Calculations on HfV2F8 [No. 12] with r²SCAN+U yield a vibrational contribution to the free energy at 50 K of 52 meV/atom, a vibrational contribution to the free energy at 100 K of 50 meV/atom, a vibrational contribution to the free energy at 200 K of 37 meV/atom, a vibrational contribution to the free energy at 298 K of 17 meV/atom, a vibrational contribution to the free energy at 600 K of -86 meV/atom and a vibrational contribution to the free energy at 1000 K of -279 meV/atom. With r²SCAN+rVV10, we obtain for K2Pu2HfSe6 [No. 12] an average Bader charge of K of 0.81 e, an average Bader charge of Pu of 1.73 e, an average Bader charge of Hf of 2.13 e and an average Bader charge of Se of -1.20 e. Calculations on CuMgP4O12 [No. 15] with HSE06 yield a calculated bandgap of 4.20 eV. With r2SCAN, we obtain for Cd2SeS [R3m] a ΔHf of -0.78 eV atom⁻¹. With r2SCAN, we obtain for SnNb(PO4)2 [C2/m] a me* (DOS) of 4.4 m_0, an effective density of states in the conduction band at 300 K of 2.3e+20 cm⁻³, a spacing of the two lowest conduction bands in the spin channel of the CBM of 0.15 eV, an effective hole mass of 14 m_0, a valence-band density-of-states effective mass of 13 m_0 and a NV (300 K) of 1.1e+21 cm⁻³. Calculations on Rb2CeU2Se6 [No. 12] with r²SCAN+rVV10 yield a magnitude of the spin contribution to the cerium magnetic moment in the presence of SOC of 1.02 μB, a magnitude of the spin contribution to the uranium magnetic moment in the presence of SOC of 2.21 μB and a spin contribution to the total magnetic moment with SOC of 5.76 μB per formula unit. With r2SCAN, we obtain for K4As2O7 [No. 15] an average Bader charge of K of 0.87 e, an average Bader charge of As of 2.75 e and an average Bader charge of O of -1.28 e. Calculations on a Se substitutional on P in FeSi4P4 [No. 1] (lattice site 1a (0.16 0.01 0.31), growth environment most favourable for its incorporation) with r²SCAN with HSE06 band edges yield a formation energy at the VBM for charge state +1 of -0.16 eV and a formation energy at the VBM for charge state 0 of 1.67 eV.